Calculated properties

formula; space group; method; mean atoms-in-molecules (AIM) basin volume for Mg [Å3]; mean atoms-in-molecules (AIM) basin volume for Hf [Å3]; mean atoms-in-molecules (AIM) basin volume for Bi [Å3]
BiHfMg14; P-6m2; r²SCAN; 16.4; 81.0; 52.0